r2SCAN+rVV10 gives LaCI [C2/m] a conventional cell volume of 340.6 Å³ and a number of atoms in the cell of 12.
r2SCAN+rVV10 predicts that LaAuO2(SeO4) [C2/m] has a volume of the conventional unit cell of 582.1 Å³ and a number of formula units Z of 4.
PET-OMAD-S+D3(BJ) (machine-learned potential) predicts that BiSb3Te6 [R3m] has a unit cell volume (hexagonal axes) of 902.0 Å³ and a number of formula units Z of 3.
DFT (r2SCAN) gives ScRhTe [P63mc] a cell volume of 120.3 Å³ and a number of formula units Z of 2.